First-principles data

compound	space group	theory	result
Mn$_3$Pd	P4/mmm	PBEsol+DMFT at 600 K with a fixed double counting	proportion of states on the magnetic ions at the poorer edge of the DMFT band gap, defined as 0 if the gap is absent or set by a broad band 0.00 %; DMFT average long-lived local moment per Mn atom 3.70 μ_B
VSe$_2$F$_5$	P-1	r2SCAN+U+rVV10	magnetic moment 0.00 Bohr magnetons per atom